Simulation summary

crystal; symmetry; method; result
V5MoRu4; P4/mmm; DFT (PBEsol); "conventional cell volume 132.9 Å³; number of atoms in the cell 10"
tetragonal Ti₂Mo₂CN; I4̄m2, No. 119; DFT (PBE); conventional cell volume (12 atoms) 153.0 Å³
rhombohedral Mg₃ZnSe₂Te₂; R3m, No. 160; r2SCAN+SOC; "conventional cell volume (hexagonal axes) 687.9 Å³; number of formula units Z 3"
rhombohedral Sr₄As₂BrI; R3̄m, No. 166; DFT (PBEsol); "conventional cell volume (hexagonal axes) 798.4 Å³; number of formula units Z 3"
trigonal Ti₂SiMoC₄; P3m1, No. 156; DFT (PBEsol); "conventional cell volume 96.93 Å³; number of formula units Z 1"
Li2PbMgO4; I-4m2; r2SCAN meta-GGA; "conventional cell volume 166.2 Å³; number of atoms in the cell 16; volume per atom 10.39 Å³"
HgCdSTe; R3m; RPBE; "conventional cell volume (hexagonal axes) 392.4 Å³; number of formula units Z 3; volume per atom 32.70 Å³"
monoclinic Mg₄ZrTiO₈; C2/m, No. 12; MACE-MPA-0+D3(BJ) (machine-learned potential); "conventional cell volume 318.6 Å³; number of atoms in the cell 28; volume per atom 11.38 Å³"
monoclinic HgMgZnS₃; Cm, No. 8; r2SCAN+D4; "conventional cell volume 537.9 Å³; number of atoms in the cell 24"
Tm3Mn4Si4; Immm; DFT (PBE); "conventional cell volume (Z = 2) 362.1 Å³; volume per atom 16.46 Å³"
tetragonal LaNiO₂; P4/mmm, No. 123; rVV10; conventional cell volume (Z = 1) 54.24 Å³
tetragonal SrCu₉In₂; P4/mbm, No. 127; r2SCAN meta-GGA; "conventional cell volume (24 atoms) 360.0 Å³; volume per atom 15.00 Å³"
monoclinic LaNiInRuO₆; C2, No. 5; r2SCAN+U; "conventional cell volume 280.2 Å³; number of atoms in the cell 20"
orthorhombic HfZr₂NbN₄; Pmm2, No. 25; DFT-LDA; "conventional cell volume 88.86 Å³; number of formula units Z 1; volume per atom 11.11 Å³"
orthorhombic Ba₄Ru₃O₁₀; Cmce, No. 64; r2SCAN meta-GGA; "conventional cell volume 1005 Å³; number of formula units Z 4; volume per atom 14.78 Å³"
monoclinic HfTiSi₄C₆; Cm, No. 8; r2SCAN meta-GGA; "conventional cell volume 279.1 Å³; number of atoms in the cell 24"
orthorhombic Co₂Si; -; CHGNet 0.3.0 (machine-learned potential); "conventional cell volume 130.0 Å³; number of atoms in the cell 12"
rhombohedral PbAl₂ZrO₆; R32, No. 155; MACE-MPA-0 (machine-learned potential); "conventional cell volume (hexagonal axes) 326.3 Å³; number of atoms in the cell 30"
trigonal NaLiZrF₆; P312, No. 149; r2SCAN+rVV10; "conventional cell volume 115.9 Å³; number of formula units Z 1"
monoclinic Mn₂Ir₂Ni₅; C2/m, No. 12; DFT (PBEsol); "conventional cell volume 207.6 Å³; number of atoms in the cell 18"
In3AlSb4; P3m1; HSE06 hybrid DFT; "conventional cell volume 268.5 Å³; number of formula units Z 1; volume per atom 33.57 Å³"
monoclinic Li₅Fe₂AlO₈; C2, No. 5; r2SCAN+U; "conventional cell volume 263.7 Å³; number of atoms in the cell 32"
monoclinic La₇IrPt₄; Cm, No. 8; r2SCAN meta-GGA; "conventional cell volume 707.3 Å³; number of atoms in the cell 24"
trigonal ZnTaN₂; P3m1, No. 156; r2SCAN meta-GGA; "conventional cell volume 884.7 Å³; number of formula units Z 17; volume per atom 13.01 Å³"
Y2IrNi; Amm2; r2SCAN+rVV10; "conventional cell volume (8 atoms) 164.7 Å³; volume per atom 20.59 Å³"
monoclinic InTe₂Se; P2₁/c, No. 14; r2SCAN+rVV10; conventional cell volume (Z = 4) 502.7 Å³
monoclinic CsZnInBr₂Cl₄; C2, No. 5; PET-OMat-S (machine-learned potential); conventional cell volume (18 atoms) 624.9 Å³
orthorhombic MgZnO₂; Pmc2₁, No. 26; rigid-ion Morse (force field); "conventional cell volume 94.80 Å³; number of formula units Z 2; volume per atom 11.85 Å³"
gamma-Ag₂WO₄; -; r2SCAN+D4; "conventional cell volume (Z = 8) 805.8 Å³; volume per atom 14.39 Å³"
Zr2Ir5AlB2; P4/mbm; r2SCAN meta-GGA; "conventional cell volume (20 atoms) 274.0 Å³; volume per atom 13.70 Å³"
cubic Ta₃VC₄; Pm3̄m, No. 221; r2SCAN meta-GGA; "conventional cell volume 85.71 Å³; number of atoms in the cell 8"
cubic MgSiF₆; Fm3̄m, No. 225; r2SCAN meta-GGA; conventional cell volume (32 atoms) 389.8 Å³